When SrPd2Ga2 in P4/nmm is calculated with r2SCAN meta-GGA, the energy above hull is 19 meV/atom, the cohesive energy is 3.89 eV/atom, the states at Fermi level is 0.48 per eV per atom, the unenhanced Sommerfeld coefficient is 5.65 mJ/(mol K²) and the density is 7.33 g/cm³.

We ran r2SCAN meta-GGA on U$_2$Ba$_3$O$_4$N$_3$ in No. 71 and found that its energy above hull is 21 meV/atom, its cohesive energy is 6.09 eV/atom, its states at Fermi level is 0.91 per eV per atom, its unenhanced Sommerfeld coefficient is 25.8 mJ/(mol K²), its density is 7.84 g/cm³ and its formation energy with spin-orbit coupling is -2.560 eV/atom.

When Pu$_2$PbKCl$_8$ in No. 47 is calculated with r2SCAN+rVV10, the energy above hull is 62 meV/atom, the cohesive energy is 4.03 eV/atom, the states at Fermi level is 0.68 per eV per atom, the unenhanced Sommerfeld coefficient is 19.2 mJ/(mol K²), the density is 5.14 g/cm³ and the formation energy with spin-orbit coupling is -2.129 eV/atom.

We ran r2SCAN meta-GGA on Sn$_2$InPdBa in No. 107 and found that its energy above hull is 9 meV/atom, its cohesive energy is 3.68 eV/atom, its states at Fermi level is 0.32 per eV per atom, its unenhanced Sommerfeld coefficient is 3.80 mJ/(mol K²), its density is 7.26 g/cm³ and its formation energy with spin-orbit coupling is -0.664 eV/atom.

When CuAu2GeSe4 in I-4 is calculated with r2SCAN meta-GGA, the energy above hull is 103 meV/atom, the cohesive energy is 3.22 eV/atom, the states at Fermi level is 0.62 per eV per atom, the unenhanced Sommerfeld coefficient is 11.76 mJ/(mol K²), the density is 7.42 g/cm³ and the formation energy with spin-orbit coupling is -0.120 eV/atom.

When CaHfCu10 in Pmmm is calculated with r2SCAN meta-GGA, the energy above hull is 57 meV/atom, the cohesive energy is 4.02 eV/atom, the states at Fermi level is 0.53 per eV per atom, the unenhanced Sommerfeld coefficient is 14.9 mJ/(mol K²), the density is 8.39 g/cm³ and the formation energy with spin-orbit coupling is -0.067 eV/atom.

When Ni$_4$ErP$_2$ in No. 136 is calculated with r2SCAN meta-GGA, the energy above hull is 0.0 meV/atom, the states at Fermi level is 0.69 per eV per atom, the unenhanced Sommerfeld coefficient is 11.41 mJ/(mol K²) and the density is 8.77 g/cm³.

We ran r2SCAN meta-GGA on Ru$_2$LaGe$_2$B in No. 123 and found that its energy above hull is 69 meV/atom, its cohesive energy is 5.68 eV/atom, its states at Fermi level is 0.43 per eV per atom, its unenhanced Sommerfeld coefficient is 6.06 mJ/(mol K²) and its density is 8.40 g/cm³.

When Ca5Ge3 in I4/mcm is calculated with r2SCAN meta-GGA, the energy above hull is 1 meV/atom, the cohesive energy is 3.49 eV/atom, the states at Fermi level is 0.20 per eV per atom, the unenhanced Sommerfeld coefficient is 3.76 mJ/(mol K²) and the density is 3.17 g/cm³. In the lab, Ca5Ge3 (I4/mcm) shows a density of 3.16 g/cm³ (Cr5B3 type, single crystal, X-ray density).

When AuLa$_4$TeSe$_2$ in No. 10 is calculated with r2SCAN+rVV10, the energy above hull is 45 meV/atom, the cohesive energy is 5.35 eV/atom, the states at Fermi level is 0.76 per eV per atom, the unenhanced Sommerfeld coefficient is 14.32 mJ/(mol K²), the density is 7.17 g/cm³ and the formation energy with spin-orbit coupling is -1.778 eV/atom.

We ran r2SCAN meta-GGA on TaMnP in Pnma and found that its energy above hull is 0.0 meV/atom, its cohesive energy is 5.64 eV/atom, its states at Fermi level is 0.49 per eV per atom, its unenhanced Sommerfeld coefficient is 3.45 mJ/(mol K²), its density is 11.16 g/cm³ and its formation energy with spin-orbit coupling is -0.778 eV/atom.

When vanadium(IV) selenide (VSe2) in No. 12 is calculated with r2SCAN+rVV10, the energy above hull is 16 meV/atom, the cohesive energy is 4.29 eV/atom, the states at Fermi level is 0.47 per eV per atom, the unenhanced Sommerfeld coefficient is 3.33 mJ/(mol K²) and the density is 5.50 g/cm³.

We ran r2SCAN meta-GGA on Ga$_2$CoTi$_8$ in No. 71 and found that its energy above hull is 79 meV/atom, its cohesive energy is 4.60 eV/atom, its states at Fermi level is 0.59 per eV per atom, its unenhanced Sommerfeld coefficient is 15.4 mJ/(mol K²) and its density is 5.43 g/cm³.

When SnCuSr in No. 187 is calculated with r2SCAN meta-GGA, the energy above hull is 83 meV/atom, the cohesive energy is 3.43 eV/atom, the states at Fermi level is 0.41 per eV per atom, the unenhanced Sommerfeld coefficient is 2.91 mJ/(mol K²), the density is 5.68 g/cm³ and the formation energy with spin-orbit coupling is -0.449 eV/atom.

When NbTaCAs in No. 187 is calculated with r2SCAN meta-GGA, the energy above hull is 26 meV/atom, the cohesive energy is 6.93 eV/atom, the states at Fermi level is 0.31 per eV per atom, the unenhanced Sommerfeld coefficient is 2.92 mJ/(mol K²), the density is 10.48 g/cm³ and the formation energy with spin-orbit coupling is -0.711 eV/atom.

When RuSc$_3$ in No. 63 is calculated with r2SCAN meta-GGA, the energy above hull is 26 meV/atom, the cohesive energy is 4.95 eV/atom, the states at Fermi level is 0.87 per eV per atom, the unenhanced Sommerfeld coefficient is 8.20 mJ/(mol K²) and the density is 4.66 g/cm³.